Computed values

[GGA-PBEsol] Pb4Zn2SeTe5 in P3m1, trigonal: unit-cell volume = 347.4 Å³, number of formula units Z = 1
[HSE06] Hf2AuC in R3m, rhombohedral: unit cell volume (hexagonal axes) = 197.4 Å³, number of formula units Z = 3
[GGA-PBE] TiPdAl in Cmcm, orthorhombic: conventional cell volume = 381.4 Å³, number of atoms in the cell = 24
[r²SCAN] Li4BaSb2 in R-3m, rhombohedral: cell volume (hexagonal axes) = 522.3 Å³, number of formula units Z = 3, volume per atom = 24.87 Å³
[HSE12] BaMgAu2Ga in I-4m2, tetragonal: unit cell volume = 243.3 Å³, number of formula units Z = 2, volume per atom = 24.33 Å³
[r2SCAN+U] Li4Fe3GaO8 in R-3m, rhombohedral: volume of the conventional unit cell (hexagonal axes) = 435.4 Å³, number of atoms in the cell = 48
[LDA] ScAl4Sb5 in I-4, tetragonal: volume of the unit cell (20 atoms) = 597.8 Å³
[HSE06] BaMgPt2In in I-4m2, tetragonal: unit cell volume = 235.1 Å³, number of formula units Z = 2, volume per atom = 23.51 Å³